Computed values

formula & space group & system & method & mean of the two principal surface stresses (tension positive) [N/m] \\
\hline
NbPd2 & Immm & (110) surface, NbPd2-terminated, with NbPd2 beneath & r2SCAN meta-GGA & 2.1 \\